We ran GGA-PBE on Ti5Nb2In2B10 (P3m1) and found that its volume of the conventional unit cell is 210.0 Å³ and its number of formula units Z is 1.
When GeFBr (P21/m) is calculated with r²SCAN+rVV10, the volume of the conventional unit cell is 141.1 Å³ and the number of formula units Z is 2.
We ran r2SCAN meta-GGA on orthorhombic CaFe2ScN3 (Pmmm) and found that its volume of the conventional unit cell is 87.99 Å³ and its number of atoms in the cell is 7.
We ran r2SCAN meta-GGA on tetragonal KIrBi4 (I4/mcm) and found that its volume of the conventional unit cell (Z = 4) is 764.9 Å³.
When triclinic Hg2SiGePAs3 (P1) is calculated with r²SCAN+D3(BJ)-ATM, the volume of the conventional unit cell (8 atoms) is 189.1 Å³.
We ran DFT-LDA on hexagonal AlB2Sb3 (P-6m2) and found that its volume of the conventional unit cell is 260.6 Å³ and its number of atoms in the cell is 12.
When tetragonal Ta4MnSi3 (I4/mcm) is calculated with r2SCAN meta-GGA, the volume of the conventional unit cell (32 atoms) is 483.2 Å³ and the volume per atom is 15.10 Å³.
We ran r²SCAN+rVV10 on rhombohedral LiInSeS (R3m) and found that its volume of the conventional unit cell (hexagonal axes, 12 atoms) is 238.9 Å³.
We ran GGA-PBEsol on triclinic Pb2Al3GaO8 (P1) and found that its volume of the conventional unit cell is 201.7 Å³ and its number of formula units Z is 1.
When chalcopyrite BeSnAs2 is calculated with HSE06 hybrid DFT, the volume of the conventional unit cell (16 atoms) is 353.6 Å³.
We ran r²SCAN+D3(BJ)-ATM on monoclinic Rh5Cu (C2/m) and found that its volume of the conventional unit cell (12 atoms) is 160.4 Å³.
When orthorhombic TaRh (Cmmm) is calculated with SOGGA, the volume of the conventional unit cell (8 atoms) is 123.0 Å³.
We ran DFT-LDA on rhombohedral CaSnSe2 (R-3m) and found that its volume of the conventional unit cell (hexagonal axes, Z = 3) is 306.5 Å³.
We ran PET-MAD-S 1.6 (machine-learned potential) on hexagonal ZnTe (P63mc) and found that its volume of the conventional unit cell is 228.2 Å³, its number of formula units Z is 4 and its volume per atom is 28.52 Å³.
We ran MACE-MPA-0 (machine-learned potential) on trigonal MoRu2Co3 (P3m1) and found that its volume of the conventional unit cell (6 atoms) is 77.11 Å³ and its volume per atom is 12.85 Å³.
When InSnF5 (Immm) is calculated with AM05, the volume of the conventional unit cell (14 atoms) is 290.4 Å³.
When monoclinic Mg2B2C (C2/m) is calculated with MS1 (remark: doubtful), the volume of the conventional unit cell is 133.7 Å³ and the number of atoms in the cell is 10.
We ran r2SCAN meta-GGA on rhombohedral KBe2(BO3)F2 (R32) and found that its volume of the conventional unit cell (hexagonal axes, 27 atoms) is 314.3 Å³.
We ran DFT-LDA on tetragonal CsCd2GaSe4 (I-42m) and found that its volume of the conventional unit cell is 447.0 Å³ and its number of formula units Z is 2.
When hexagonal ScB5N6 (P-62m) is calculated with rev-vdW-DF2, the volume of the conventional unit cell is 113.4 Å³ and the number of atoms in the cell is 12.
We ran GAM on beta′-TiNi2Al and found that its volume of the conventional unit cell (Z = 4) is 205.2 Å³.
When CdHgZn2S4 (R3m) is calculated with r2SCAN meta-GGA, the volume of the conventional unit cell (hexagonal axes) is 540.1 Å³ and the number of atoms in the cell is 24.
When hexagonal Sc3RuGa2Zn3 (P-62m) is calculated with SOGGA, the volume of the conventional unit cell (9 atoms) is 151.3 Å³.
We ran CHGNet 0.3.0 (machine-learned potential) on rhombohedral MgZnO2 (R-3m) and found that its volume of the conventional unit cell (hexagonal axes) is 237.5 Å³, its number of atoms in the cell is 24 and its volume per atom is 9.895 Å³.